Compound	Symmetry	Method	Remark	Lowest zone-center optical phonon frequency (negative if imaginary) [cm⁻¹]
Ti-Mo compound Ti₂Mo	Cmcm	EAM (force field)	doubtful: it relaxed to a cell whose proportions differ from the given one's by over 8%	69.68
La-Rh-Sn compound LaRhSn₃	I4mm	r2SCAN meta-GGA	-	69.89